Simulation summary

| compound | space group | functional | result |
|---|---|---|---|
| WBa2O5 | Pnma, orthorhombic | DFT (r2SCAN) | calculated density 7.28 g/cm³; decomposition energy ΔEd (compound minus competing phases) -23 meV/atom; cohesion energy 6.23 eV per atom |
| Sb2Se | P-3m1 | r2SCAN+rVV10 | calculated density 6.14 g/cm³; decomposition energy ΔEd (compound minus competing phases) 19 meV/atom; cohesion energy 2.89 eV per atom; electronic DOS g(EF) 0.04 per eV per atom |